Simulation summary

Compound	Space group	System	Functional	Remark	Result
Nb₂PtS₆	C2/m, monoclinic	-	r2SCAN+rVV10	-	imaginary dielectric function ε2 (interband only) at 0.5 eV 3.5; imaginary dielectric function ε2 (interband only) at 0.75 eV 3.5; imaginary dielectric function ε2 (interband only) at 1 eV 2.1; imaginary dielectric function ε2 (interband only) at 1.25 eV 2.6; imaginary dielectric function ε2 (interband only) at 1.5 eV 4.4; imaginary dielectric function ε2 (interband only) at 2 eV 5.5
ScZr4N5	I4/m	-	r2SCAN	-	size of the Zr NMR quadrupolar coupling CQ 2.73 MHz; frequency of the uppermost Zr NQR line 0.774 MHz
Ce₅Ho₃N₈	R3̄m, rhombohedral	-	r2SCAN	4f levels left out	calculated electronic band gap 0.00 eV
monolayer MgI₂ stacked on monolayer arsenene	-	-	r2SCAN+rVV10 with HSE06 band edges	-	conduction band offset (top layer relative to the bottom layer) 1.01 eV
NaLa(CO₃)₂	Pmc2₁, orthorhombic	-	r2SCAN	-	effective mass of electrons 8.50 m₀
Ag₃Zn₂Ga₆	R3̄m, rhombohedral	-	r2SCAN	metallic, and in good metals electrons carry most of the heat	Pugh's ductility index (B/G) 4.87; P-wave velocity VP 3.54 km s⁻¹; sound velocity vT (shear mode) 1.42 km s⁻¹; average sound velocity 1.61 km s⁻¹; Debye temperature TD 187 K; κL,min 0.54 W/(m·K)
SnGe	P6₃/mmc, hexagonal	-	AM05	doubtful: it includes the strain energy of another functional's geometry	energy difference ΔE with respect to the Amm2 phase 39.60 meV/atom
KSb	P21/c	Se on Sb's site, site 4e at 0.32 0.6 0.29	r2SCAN+rVV10 with HSE06 band edges	-	free-to-bound emission linewidth at 300 K (electron capture in charge state +1) 0.30 eV
Co₅MnO₁₂	C2/m, monoclinic	-	r2SCAN+U+rVV10	-	elastic stiffness constant C44 11.5 GPa; elastic stiffness constant C55 13.0 GPa; elastic stiffness constant C66 127 GPa; elastic stiffness constant C15 -4.8 GPa; elastic stiffness constant C25 4.7 GPa; elastic stiffness constant C35 -0.1 GPa
C₇H₁₁NOS	P1̄, triclinic	-	r2SCAN+rVV10	-	energy above the convex hull 103 meV/atom; cohesive energy per atom 4.53 eV/atom; ρ_calc 1.49 g/cm³
C₉H₇FO₂S	P1̄, triclinic	-	r2SCAN+rVV10	-	electron effective mass along an axis tilted 12 degrees from [011] 3.1 m₀; electron effective mass along an axis tilted 10 degrees from [101] 11 m₀; effective mass of electrons in the [110] direction 16 m₀
Sc₅TiAu₆	Immm, orthorhombic	-	r2SCAN	-	average QTAIM charge of Sc 1.65 e; average QTAIM charge of Ti 1.15 e; average QTAIM charge of Au -1.57 e